{"compound": "GaZr", "space_group": "P-6m2", "method": "DFT (PBEsol)", "unit cell volume [Å³]": 38.34, "number of atoms in the cell": 2, "volume per atom [Å³]": 19.17}
{"compound": "B2GeMgO6", "space_group": "R-3", "method": "r²SCAN+rVV10", "unit cell volume (hexagonal axes) [Å³]": 258.6, "number of formula units Z": 3, "volume per atom [Å³]": 8.621}
{"compound": "C2CrMo2", "space_group": "C2/m", "method": "r2SCAN meta-GGA", "unit cell volume (10 atoms) [Å³]": 111.0, "volume per atom [Å³]": 11.10}
{"compound": "AuIn2", "space_group": "Pnma", "method": "DFT (PBEsol)", "unit cell volume (Z = 4) [Å³]": 262.2}
{"compound": "Al2Cu4Ru", "space_group": "I4mm", "method": "r2SCAN meta-GGA", "unit cell volume (Z = 2) [Å³]": 180.0}
{"compound": "AgCl8Mn3", "space_group": "C2/m", "method": "r²SCAN+U+rVV10", "unit cell volume [Å³]": 548.9, "number of atoms in the cell": 24}
{"compound": "Y2O2Se (yttrium oxyselenide)", "space_group": "P-3m1", "method": "r2SCAN meta-GGA", "unit cell volume [Å³]": 86.60, "number of formula units Z": 1}
{"compound": "ZnCd2STe2", "space_group": "C222", "method": "HSE06 hybrid DFT", "unit cell volume [Å³]": 318.4, "number of formula units Z": 2}
{"compound": "InLaN2", "space_group": "P4/mmm", "method": "PET-OMat-S (machine-learned potential)", "unit cell volume (4 atoms) [Å³]": 65.40}
{"compound": "WC-type zirconium monotelluride", "method": "vdW-DF-cx", "unit cell volume (Z = 1) [Å³]": 48.05}
{"compound": "Co2PtTi", "space_group": "P2_1/m", "method": "EAM (force field)", "unit cell volume [Å³]": 107.1, "number of formula units Z": 2, "volume per atom [Å³]": 13.38}
{"compound": "As2BrClPb4", "space_group": "P2/m", "method": "HSE06 hybrid DFT", "unit cell volume [Å³]": 242.1, "number of atoms in the cell": 8}
{"compound": "C5Nb4Ti", "space_group": "R-3m", "method": "DFT (PBEsol)", "unit cell volume (hexagonal axes, 30 atoms) [Å³]": 324.1}
{"compound": "As3Cd3PbSb3Sn2", "space_group": "Cm", "method": "r2SCAN meta-GGA", "unit cell volume (24 atoms) [Å³]": 770.4, "volume per atom [Å³]": 32.10}
{"compound": "Al2BNP2", "space_group": "Cm", "method": "r2SCAN meta-GGA", "unit cell volume (Z = 2) [Å³]": 166.9}
{"compound": "gamma-CuTi-type AgTi", "method": "DFT (PBEsol)", "unit cell volume [Å³]": 66.29, "number of atoms in the cell": 4}
{"compound": "CdHgSe5Zn3", "space_group": "R3m", "method": "Stillinger-Weber (force field)", "unit cell volume (hexagonal axes) [Å³]": 740.6, "number of atoms in the cell": 30}
{"compound": "SnIBr (tin(II) bromide iodide)", "space_group": "Pnma", "method": "r²SCAN+rVV10", "unit cell volume [Å³]": 446.6, "number of formula units Z": 4}
{"compound": "Li4ZnIrO6", "space_group": "C2", "method": "r2SCAN meta-GGA", "unit cell volume [Å³]": 212.9, "number of formula units Z": 2}
{"compound": "orthorhombic rhodium monogermanide", "method": "rVV10", "unit cell volume (8 atoms) [Å³]": 128.2, "volume per atom [Å³]": 16.02}
{"compound": "GeO7SiY2", "space_group": "Cm", "method": "DFT (PBE)", "unit cell volume (Z = 2) [Å³]": 305.8}
{"compound": "Ag4Cl2IBr", "space_group": "Fmm2", "method": "DFT (PBEsol)", "unit cell volume [Å³]": 901.9, "number of atoms in the cell": 32, "volume per atom [Å³]": 28.18}
{"compound": "Au2RuO3", "space_group": "P21/c", "method": "r2SCAN meta-GGA", "unit cell volume (48 atoms) [Å³]": 637.9, "volume per atom [Å³]": 13.29}
{"compound": "HfMoN2", "space_group": "P-6m2", "method": "DFT-LDA", "unit cell volume [Å³]": 41.28, "number of formula units Z": 1}
{"compound": "In5GaS8", "space_group": "I-4", "method": "DFT-LDA", "unit cell volume [Å³]": 617.7, "number of atoms in the cell": 28}
{"compound": "Zr3Co2Ga3", "space_group": "P-62m", "method": "DFT (PBEsol)", "unit cell volume [Å³]": 130.2, "number of formula units Z": 1, "volume per atom [Å³]": 16.28}
{"compound": "wurtzite GeSi", "method": "r2SCAN meta-GGA", "unit cell volume [Å³]": 85.58, "number of formula units Z": 2}
{"compound": "GaInPSb", "space_group": "R3m", "method": "DFT (PBE)", "unit cell volume (hexagonal axes, 12 atoms) [Å³]": 340.9}
{"compound": "B2O3 (boric oxide)", "space_group": "P2_12_12_1", "method": "r²SCAN+rVV10", "unit cell volume [Å³]": 199.2, "number of atoms in the cell": 20}
{"compound": "As3In4P", "space_group": "Pmm2", "method": "DFT-LDA", "unit cell volume (8 atoms) [Å³]": 212.2}
{"compound": "KS2U", "space_group": "R-3m", "method": "r²SCAN+rVV10", "unit cell volume (hexagonal axes) [Å³]": 318.1, "number of formula units Z": 3, "volume per atom [Å³]": 26.51}
{"compound": "CaGePdRuSi", "space_group": "C222_1", "method": "PET-OMat-S (machine-learned potential)", "unit cell volume (20 atoms) [Å³]": 357.4}